First-principles data

Formula & Space group & Theory & Result \\
\hline
rock-salt CaTe & Fm-3m & BEEF-vdW & cell volume (Z = 4) 268.8 Å³; volume per atom 33.60 Å³ \\
Mg8Ca3Ba & R3m & r²SCAN & cell volume (hexagonal axes) 1071 Å³; number of atoms in the cell 36 \\
Sn3C2Si3 & P3m1 & r²SCAN+rVV10 & cell volume 144.9 Å³; number of formula units Z 1 \\
Ni2Sc5 & C2/c & r²SCAN & cell volume (28 atoms) 562.5 Å³; volume per atom 20.09 Å³ \\
PtCo2Te6 & P-31m & GGA-PBEsol & cell volume 203.0 Å³; number of formula units Z 1 \\
RbGeClF2 & P21/m & r²SCAN+rVV10 & cell volume (Z = 2) 226.6 Å³; volume per atom 22.66 Å³ \\
Ga4Mn & Im-3m & MS2 & cell volume (10 atoms) 165.8 Å³; volume per atom 16.58 Å³ \\
CaAlB14 & Imma & r²SCAN & cell volume (Z = 4) 508.8 Å³ \\
CrN & P-6m2 & r²SCAN & cell volume 15.99 Å³; number of formula units Z 1 \\
SiGe & I-4m2 & GGA-PBE & cell volume 69.51 Å³; number of atoms in the cell 4 \\
Sc4MnAg3 & P4/mmm & r²SCAN & cell volume 158.4 Å³; number of formula units Z 1 \\
α-BeSO4 & - & GGA-PBEsol & cell volume 142.6 Å³; number of formula units Z 2 \\